1. Zn<sub>3</sub>BeSe<sub>4</sub> (space group P-43m, #215): r²SCAN Raman shift Δν̃ of the most intense peak 98 cm-1, area % of the strongest Raman peak 60, absolute Raman efficiency of the dominant peak 330 ×10⁻⁹ per cm per sr, total Raman scattering efficiency 550 ×10⁻⁹ per cm per sr, average electronic permittivity ε<sub>el</sub> 6.17
2. Ba2Si5N8 (space group Pmn21): r²SCAN Raman shift Δν̃ of the most intense peak 1146 cm-1, area % of the strongest Raman peak 12, absolute Raman efficiency of the dominant peak 25 ×10⁻⁹ per cm per sr, total Raman scattering efficiency 210 ×10⁻⁹ per cm per sr, average electronic permittivity ε<sub>el</sub> 4.61
3. BiSbS<sub>3</sub> (space group Pnma, #62): r²SCAN+rVV10 and r²SCAN Raman shift Δν̃ of the most intense peak 256 cm-1, area % of the strongest Raman peak 25, absolute Raman efficiency of the dominant peak 12000 ×10⁻⁹ per cm per sr, total Raman scattering efficiency 49000 ×10⁻⁹ per cm per sr, average electronic permittivity ε<sub>el</sub> 10.44
4. SrLaAl3O7 (space group Cmm2): r²SCAN Raman shift Δν̃ of the most intense peak 593 cm-1, area % of the strongest Raman peak 13, absolute Raman efficiency of the dominant peak 14 ×10⁻⁹ per cm per sr, total Raman scattering efficiency 110 ×10⁻⁹ per cm per sr, average electronic permittivity ε<sub>el</sub> 3.10